Simulation summary

## Sr2Cu [No. 12]
r2SCAN+rVV10 results
total spin moment per formula unit: 0.15 μB